Task: estimate the r2SCAN+rVV10 with HSE06 band edges result for Ga vacancy in Ga4GeSb2Te in I-42m.
Answer: emission width at 300 K (hole capture at charge -3) 0.16 eV

Task: estimate the r2SCAN+D3(BJ) result for a neutral Ag-on-Sc antisite (8-fold site) in Sc₄PdAg₃ in No. 123 (cell size N_atoms = 32).
Answer: density of states within about 0.4 eV of the Fermi level 0.761 states/eV per atom

Q: What does r2SCAN give for Rb₂MnIr₃O₁₂ in No. 166?
A: The sizes of spin moments (with spin-orbit coupling, Mn) is 2.34 μB and the sizes of spin moments (with spin-orbit coupling, Ir) is 0.52 μB.

Q: What does r2SCAN give for Hf₄GaSi₃ in No. 25?
A: The unscreened plasma energy of free electrons is 3.30 eV, the least unscreened plasma energy over polarisations is 2.92 eV, the sunlight absorbed by an opaque piece is 47 %, the daylight through a 10 nm film is 26 % and the mean interband ε2 from 800 to 2500 nm is 32.

Task: estimate the PET-OMAD-S (machine-learned potential) result for Al₅Sc₃ in No. 65.
Answer: volume 18.0 Å³/atom

Task: estimate the HSE06 result for the Ca-vacancy pair (Ca_Ga–V_Ga) in wurtzite GaN (remark: Ca_Ga–v_Ga(+1) can rearrange into a lower defect; the host may rearrange around Ca_Ga–v_Ga(+1); the host may rearrange around Ca_Ga–v_Ga(0); Ca_Ga–v_Ga can rearrange into a lower defect).
Answer: transition level above valence band (+1/0) 0.92 eV and transition level below conduction band (+1/0) 2.28 eV

Q: What does r2SCAN+rVV10 give for Cs₃NaHg₂Cl₈ in No. 164?
A: The mean Bader charge (Cs) is 0.88 e, the mean Bader charge (Na) is 0.88 e, the mean Bader charge (Hg) is 0.88 e and the mean Bader charge (Cl) is -0.66 e.

Task: estimate the r2SCAN result for the (001) facet of Nb₁₂O₂₉ in No. 12 (2 O termination above O, 2 O and 3 Nb).
Answer: surface energy 0.58 J/m2

Task: estimate the r2SCAN+U result for LiCuP₃O₉ in No. 19.
Answer: magnetic moment 0.00 μB/atom

Q: What does PBEsol give for WAlS₄ in No. 12?
A: The reflectance at 589 nm is 42.15 %, the refractive index at 589 nm is 3.270, the extinction coefficient at 589 nm is 2.092, the refractive index at 193 nm is 2.612 and the extinction coefficient at 193 nm is 2.071.

Q: What does PBEsol give for Bi-IV in Cmce (+3% uniaxial strain along [001])?
A: The calculated band gap is 0.00 eV.
Experimentally, Bi (phase not stated) has a band gap of 0.8 eV (monolayer, planar honeycomb bonded to SiC(0001), topologically nontrivial gap).

Q: What does HSE06 give for FePb in Cmmm?
A: The density of states within about 0.4 eV of the Fermi level is 0.335 states/eV per atom, the spin polarisation near the Fermi level is 4.19 % and the largest spin moment on one atom is 3.162 μB.

Q: What does r2SCAN give for CuSbS in No. 62?
A: The states at the Fermi level per eV per atom of its element (Cu 3d) is 0.010, the states at the Fermi level per eV per atom of its element (Sb 5s) is 0.00, the states at the Fermi level per eV per atom of its element (Sb 5p) is 0.014 and the states at the Fermi level per eV per atom of its element (S 3p) is 0.015.

Task: estimate the r2SCAN result for Pd₃Bi in No. 51.
Answer: shear modulus 30 GPa and Young's modulus 84 GPa

Q: What does r2SCAN give for Ag₃Mn₃TiS₈ in No. 166?
A: The states at the Fermi level per eV per atom of its element (Ag 4d) is 0.075, the states at the Fermi level per eV per atom of its element (Mn 3d) is 0.24, the states at the Fermi level per eV per atom of its element (Ti 3d) is 0.61 and the states at the Fermi level per eV per atom of its element (S 3p) is 0.20.

Q: What does r2SCAN with HSE06 band edges give for Al at the Mg position in magnesite (MgCO₃) (remark: further charges may be stable)?
A: The unpaired electrons (charge +1) is 0.00 and the unpaired electrons (charge 0) is 1.